crystal; space group; theory; result
Cl1 Er1 H1; R3̄m; r²SCAN+rVV10; product of resistivity and electron mean free path along the least favourable axis 431 ×10⁻¹⁶ Ω m²
TaMo6; C2/m; r2SCAN; product of resistivity and electron mean free path along the least favourable axis 8.43 ×10⁻¹⁶ Ω m²
SrCa2Pt2; P4/mbm; r2SCAN; product of resistivity and electron mean free path along the least favourable axis 61.4 ×10⁻¹⁶ Ω m²
CeCrP2N6; C2/c; r2SCAN; "product of resistivity and electron mean free path along the least favourable axis 156 ×10⁻¹⁶ Ω m²; transport spin polarization 100 %"
Ca1 Ge1 Ni4 P2; P4/mmm; r2SCAN; product of resistivity and electron mean free path along the least favourable axis 18.8 ×10⁻¹⁶ Ω m²
Ru1 Y2 Zn3; R3̄m; r2SCAN; product of resistivity and electron mean free path along the least favourable axis 16.9 ×10⁻¹⁶ Ω m²
Ca2Ir4GeAs3; P-4m2; r2SCAN; product of resistivity and electron mean free path along the least favourable axis 72.2 ×10⁻¹⁶ Ω m²
Ag1 Cu1 Pd2; P4/mmm; r2SCAN; product of resistivity and electron mean free path along the least favourable axis 13.2 ×10⁻¹⁶ Ω m²
P6 Pd5 Pt1 Sr4; Immm; r2SCAN; product of resistivity and electron mean free path along the least favourable axis 74.7 ×10⁻¹⁶ Ω m²
Ag4 Si4 Y3; Immm; r2SCAN; product of resistivity and electron mean free path along the least favourable axis 65.3 ×10⁻¹⁶ Ω m²
Al4 Au4 La1; P4₂/nmc; r2SCAN; product of resistivity and electron mean free path along the least favourable axis 27.2 ×10⁻¹⁶ Ω m²
Br3 H1 Pu2; C2/m; r²SCAN+U; "product of resistivity and electron mean free path along the least favourable axis 714 ×10⁻¹⁶ Ω m²; transport spin polarization 100 %"
Ga3 Sr3 Zn8; C2/m; r2SCAN; product of resistivity and electron mean free path along the least favourable axis 27.2 ×10⁻¹⁶ Ω m²
Re4 Si2 Th1; Pnnm; r2SCAN; product of resistivity and electron mean free path along the least favourable axis 97.9 ×10⁻¹⁶ Ω m²
LaIrAs; I41md; r2SCAN; product of resistivity and electron mean free path along the least favourable axis 29.1 ×10⁻¹⁶ Ω m²
Ru2SbTe3; Pm; r2SCAN; product of resistivity and electron mean free path along the least favourable axis 79.6 ×10⁻¹⁶ Ω m²
Ga4 In1 Ni1; P2₁/m; r2SCAN; product of resistivity and electron mean free path along the least favourable axis 16.8 ×10⁻¹⁶ Ω m²
Mg2 P1 Rh3; R3̄m; r2SCAN; product of resistivity and electron mean free path along the least favourable axis 22.5 ×10⁻¹⁶ Ω m²